Calculated properties

Mg5Pd10Si16 (F-43m, cubic) by DFT-r2SCAN → Mg root mean square displacement (1D RMSD) at 0 K 0.063 Å, Pd root mean square displacement (1D RMSD) at 0 K 0.036 Å, Si root mean square displacement (1D RMSD) at 0 K 0.049 Å